DFT results

r2SCAN gives the (14-50) surface of Y3ScO6 (R-3) (ending in O over Y3O5) an outer atoms move out from slab middle (O) of -0.09 Å.

r2SCAN predicts that a (10-10)-oriented surface of HfZrSbP (P6_3mc, no. 186) (terminated by Sb (out of HfZrSb) over HfZr (out of HfZrSb) and 2 P) has an outer atoms move out from slab middle (Sb) of 0.12 Å.

r2SCAN gives a (1 1 0)-oriented surface of Na3OCl (Pm-3m, no. 221) (terminated by half a layer of Na over NaOCl) an outer atoms move out from slab middle (Na) of -0.61 Å.

r2SCAN+rVV10 gives a (1 0 0)-oriented surface of Ca2Sn2S5 (Cmc2_1, no. 36) (terminated by Ca2Sn2S5 over Ca2Sn2S5) an outer atoms move out from slab middle (Ca) of -0.40 Å.

r2SCAN predicts that a (1 1 1)-oriented surface of L12 NbZn3 (terminated by NbZn3 over NbZn3) has an outer atoms move out from slab middle (Nb) of -0.06 Å and an outer atoms move out from slab middle (Zn) of -0.01 Å.

r2SCAN gives a (1 0 0)-oriented surface of Sr3Al4O9 (P-1, no. 2) (terminated by O over Sr) an outer atoms move out from slab middle (O) of -0.09 Å.

r2SCAN predicts that a (1 1 0)-oriented surface of Li2PdSb (F-43m, no. 216) (terminated by Li2PdSb over Li2PdSb) has an outer atoms move out from slab middle (Li) of -0.02 Å, an outer atoms move out from slab middle (Sb) of 0.13 Å and an outer atoms move out from slab middle (Pd) of -0.34 Å.

r2SCAN+U predicts that a (0 0 1)-oriented surface of low-temperature tetragonal La2NiO4 (terminated by 2 O over 2 La) has an outer atoms move out from slab middle (O) of -0.02 Å.

r2SCAN predicts that a (1 1 0)-oriented surface of Hf3Ge2 (P4/mbm, no. 127) (terminated by half a layer of Hf2Ge2 over Ge) has an outer atoms move out from slab middle (Ge) of -0.03 Å and an outer atoms move out from slab middle (Hf) of -0.26 Å.

r2SCAN predicts that a (1 1 0)-oriented surface of ScPd2Pb (Fm-3m, no. 225) (terminated by ScPd2Pb over ScPd2Pb) has an outer atoms move out from slab middle (Sc) of -0.10 Å, an outer atoms move out from slab middle (Pd) of -0.18 Å and an outer atoms move out from slab middle (Pb) of 0.31 Å.

r2SCAN gives the (010) surface of Ga7AlO12 (P-1) (ending in O over Ga, O and Ga) an outer atoms move out from slab middle (O) of 0.05 Å.

r2SCAN+U gives a (1 1 0)-oriented surface of BaLa2Cr2TiO9 (Cmmm, no. 65) (terminated by half a layer of BaO over CrO2) an outer atoms move out from slab middle (O) of -0.49 Å and an outer atoms move out from slab middle (Ba) of -0.05 Å.

r2SCAN predicts that the (001) surface of ZnSn2O5 (Cmcm) (ending in half a plane of ZnO over O) has an outer atoms move out from slab middle (O) of -0.07 Å and an outer atoms move out from slab middle (Zn) of -0.57 Å.

r2SCAN gives a (2 0 1)-oriented surface of GdTa3O9 (C2/m, no. 12) (terminated by Gd over 2 O) an outer atoms move out from slab middle (Gd) of -0.26 Å.

r2SCAN gives a (11-20)-oriented surface of Chevrel-phase YbMo6S8 (terminated by half a layer of S over half a layer of S and Mo) an outer atoms move out from slab middle (S) of 0.09 Å.

r2SCAN gives a (1 1 0)-oriented surface of Ca3Sn2O7 (Cmc2_1, no. 36) (terminated by O (out of CaO) over Ca (out of CaO) and SnO2) an outer atoms move out from slab middle (O) of -0.30 Å.

r2SCAN predicts that a (10-14)-oriented surface of BeB12C2 (R-3m, no. 166) (terminated by half a layer of Be over 3 B) has an outer atoms move out from slab middle (Be) of -0.89 Å.

r2SCAN predicts that a (0 0 1)-oriented surface of Ti3Si (P4_2/n, no. 86) (terminated by Si (out of TiSi) over Ti (out of TiSi) and Ti) has an outer atoms move out from slab middle (Si) of -0.01 Å.

r2SCAN gives a (10-11)-oriented surface of Zr10Ga6N (P-31m, no. 162) (terminated by Zr over ZrGa) an outer atoms move out from slab middle (Zr) of -0.33 Å.

r2SCAN predicts that a (10-11)-oriented surface of hcp Mg (terminated by Mg over Mg) has an outer atoms move out from slab middle (Mg) of 0.03 Å.

r2SCAN predicts that a (1 1 0)-oriented surface of magnetite (Fe3O4) (Fd-3m, no. 227) (terminated by half a layer of FeO2 over Fe2O2) has an outer atoms move out from slab middle (Fe) of -0.19 Å.

r2SCAN+rVV10 gives a (0 0 1)-oriented surface of NaInI4 (P2_1/c, no. 14) (terminated by I over I and Na) an outer atoms move out from slab middle (I) of 0.08 Å.

r2SCAN gives a (2 1 0)-oriented surface of Ni2Si (Pnma, no. 62) (terminated by NiSi over Ni) an outer atoms move out from slab middle (Ni) of -0.14 Å and an outer atoms move out from slab middle (Si) of 0.03 Å.

r2SCAN+rVV10 gives the (100) surface of KSrPS4 (Pnma) (ending in K over S) an outer atoms move out from slab middle (K) of -0.27 Å.